Compound, Symmetry, Method, Remark, Result
Co₂Cs₃F₉Pb, P3̄m1, r²SCAN+U, -, energy above the hull (EAH) 10 meV/atom; density 5.77 g/cm^3; formation energy E_f calculated with spin–orbit coupling (SOC) -2.645 eV per atom
AgBr₄NaSr, Imma, r²SCAN+rVV10, -, energy above the hull (EAH) 58 meV/atom; cohesion energy 3.36 eV per atom; density 4.06 g/cm^3
HgMnSe₂, P3m1, r²SCAN+rVV10, -, energy above the hull (EAH) 110 meV/atom; cohesion energy 2.88 eV per atom; density 7.20 g/cm^3; formation energy E_f calculated with spin–orbit coupling (SOC) -0.465 eV per atom
ErN₄NpSr₂, P2/m, r2SCAN meta-GGA, 4f levels left out, energy above the hull (EAH) 17 meV/atom; density 8.23 g/cm^3; net magnetic moment excluding 4f moments 0.00 μB per formula unit
Cl₈CsGa₂Tl, R3̄, r²SCAN+rVV10, -, energy above the hull (EAH) 7 meV/atom; cohesion energy 3.26 eV per atom; density 3.47 g/cm^3; formation energy E_f calculated with spin–orbit coupling (SOC) -1.603 eV per atom
CaCuO₇P₂, P1̄, r²SCAN+U, -, energy above the hull (EAH) 13 meV/atom; density 3.63 g/cm^3
F₆Na₂PuTl, R3, r2SCAN meta-GGA, -, energy above the hull (EAH) 77 meV/atom; cohesion energy 4.43 eV per atom; density 6.12 g/cm^3; formation energy E_f calculated with spin–orbit coupling (SOC) -3.126 eV per atom
GaNbO₆V, P4₂nm, r²SCAN+U, -, energy above the hull (EAH) 31 meV/atom; density 5.45 g/cm^3
AgBr₅KY, C2/c, r²SCAN+rVV10, -, energy above the hull (EAH) 53 meV/atom; cohesion energy 3.62 eV per atom; density 3.99 g/cm^3
BiCu₃FeO₁₂Sr₃Y₂, Amm2, r²SCAN+U, -, energy above the hull (EAH) 44 meV/atom; density 6.30 g/cm^3; formation energy E_f calculated with spin–orbit coupling (SOC) -2.295 eV per atom
ClI₂NbO, C2, r²SCAN+rVV10, -, energy above the hull (EAH) 2 meV/atom; cohesion energy 4.23 eV per atom; density 4.56 g/cm^3; formation energy E_f calculated with spin–orbit coupling (SOC) -1.460 eV per atom
Li2PdBr6, P-31m, r²SCAN+rVV10, -, energy above the hull (EAH) 0.0 meV/atom; cohesion energy 2.79 eV per atom; density 4.38 g/cm^3
GdN₅Si₃, P2₁2₁2₁, r2SCAN meta-GGA, -, energy above the hull (EAH) 24 meV/atom; cohesion energy 6.09 eV per atom; density 5.03 g/cm^3
BiLaLi₂Se₄, P2/m, r²SCAN+rVV10, -, energy above the hull (EAH) 25 meV/atom; cohesion energy 3.99 eV per atom; density 5.69 g/cm^3; formation energy E_f calculated with spin–orbit coupling (SOC) -1.353 eV per atom
HoK₃Se₆Y₂, C2/m, r²SCAN+rVV10, 4f levels left out, energy above the hull (EAH) 0.0 meV/atom; density 4.55 g/cm^3
Cs2RbF3, I4/mmm, r2SCAN meta-GGA, -, energy above the hull (EAH) 10 meV/atom; cohesion energy 3.64 eV per atom; density 4.40 g/cm^3